1. Ni3Sb2 in Ibam: HSE06 hybrid DFT unit cell volume (Z = 4) 309.9 Å³
2. In₄PAs₃ in Cm: DFT (PBE) unit cell volume 461.0 Å³, number of atoms in the cell 16
3. Cu₃HoBa₂O₆ in P4/mmm: r2SCAN meta-GGA unit cell volume 175.1 Å³, number of formula units Z 1
4. AgSrGe in P6₃/mmc: DFT (PBE) unit cell volume 158.5 Å³, number of atoms in the cell 6
5. Pb3HfTi2O9 in Pmm2: SevenNet-l3i5 (machine-learned potential) unit cell volume 208.9 Å³, number of formula units Z 1, volume per atom 13.93 Å³
6. Cd₂AsI in I4̄2d: HSE06 hybrid DFT unit cell volume 550.9 Å³, number of atoms in the cell 16
7. FeNaCl₄ in Cmc2₁: r²SCAN+U+rVV10 unit cell volume (Z = 4) 566.4 Å³
8. Zn6HfO8 in Fm-3m: HSE06 hybrid DFT unit cell volume 646.4 Å³, number of formula units Z 4, volume per atom 10.77 Å³